r2SCAN+rVV10 run on GaP (100) [F-43m]/ZnSiAs2 (100) [I-42d] stack, lattice match 2 finished: min. cross-interface atomic distance = 2.32 angstrom, interface dipole energy = 0.37 eV